Computed values

[r²SCAN+U] Ca2W3O8 (space group #8), T = 300 K: 3rd-order/2nd-order force ratio in percent for thermal displacements with classical statistics = 13, four-phonon scattering as a percentage of all scattering of heat-carrying phonons = 3, coherence contribution to lattice thermal conductivity in percent = 2